First-principles data

| Crystal | Space group | Method | Result |
|---|---|---|---|
| TlPbI3 | Cmcm | LAK | unit-cell volume (Z = 4) 894.5 Å³ |
| K2CaCd2O4 | C2/m | r²SCAN | volume of the unit cell 316.6 Å³; number of atoms in the cell 18 |
| Tl2CuCdBr6 | I4/m | r2SCAN+rVV10 | unit cell volume 579.0 Å³; number of atoms in the cell 20; volume per atom 28.95 Å³ |
| CaMg2Cu2 | Cmc21 | PET-OMAD-S (machine-learned potential) | unit cell volume 403.1 Å³; number of atoms in the cell 20; volume per atom 20.16 Å³ |
| Hf3TiO8 | I-42m | MACE-MPA-0 (machine-learned potential) | cell volume V 265.3 Å³; number of formula units Z 2 |
| K2In2IBr5 | P1 | r²SCAN | cell volume V 378.0 Å³; number of formula units Z 1 |
| Pd3CuSn2 | Immm | r²SCAN | unit-cell volume 204.8 Å³; number of formula units Z 2 |
| B6P | R-3m | LDA | cell volume V (hexagonal axes) 355.5 Å³; number of atoms in the cell 42 |
| ZnSe | P3m1 | r2SCAN+SOC | volume of the conventional unit cell (Z = 10) 454.8 Å³ |
| Pb2SeTe | Pmmn | HSE06 | unit-cell volume (8 atoms) 259.6 Å³ |
| CS2 | Pa-3 | rVV10 | volume of the conventional unit cell (Z = 4) 307.1 Å³ |
| Fe4SnSe3S2 | C2/c | r2SCAN+rVV10 | conventional cell volume 898.8 Å³; number of formula units Z 4 |
| GaAlAs2 | Pmn21 | GFN1-xTB (tight binding) | unit cell volume 182.4 Å³; number of atoms in the cell 8 |
| Ag2PbPI | P3m1 | rev-vdW-DF2 | unit cell volume (Z = 1) 132.8 Å³; volume per atom 26.56 Å³ |
| Hf4PdPt3Ge4 | P-43m | OFR2 | cell volume (12 atoms) 226.1 Å³ |
| CdSiN2 | R3m | PBE+D3 | volume of the unit cell (hexagonal axes) 147.1 Å³; number of formula units Z 3 |
| BaTiTeO6 | P-31c | r²SCAN | unit cell volume (18 atoms) 272.0 Å³ |
| NbP | P-6m2 | AM05 | volume of the conventional unit cell 31.09 Å³; number of atoms in the cell 2; volume per atom 15.55 Å³ |
| UPO | P4/nmm | BEEF-vdW | unit cell volume (6 atoms) 91.08 Å³ |
| BaNi4O8 | R-3m | r2SCAN+U | volume of the unit cell (hexagonal axes) 532.4 Å³; number of atoms in the cell 39 |
| HfGe | Immm | PBEsol | volume of the unit cell 149.6 Å³; number of formula units Z 4; volume per atom 18.70 Å³ |
| Ti3O5 | C2/m | r²SCAN | cell volume 170.2 Å³; number of atoms in the cell 16 |
| BaAg2O2 | I41/amd | PBEsol | unit-cell volume (Z = 4) 364.6 Å³ |
| CdI2-type ZrSe2 | - | PBEsol | conventional cell volume 74.07 Å³; number of atoms in the cell 3; volume per atom 24.69 Å³ |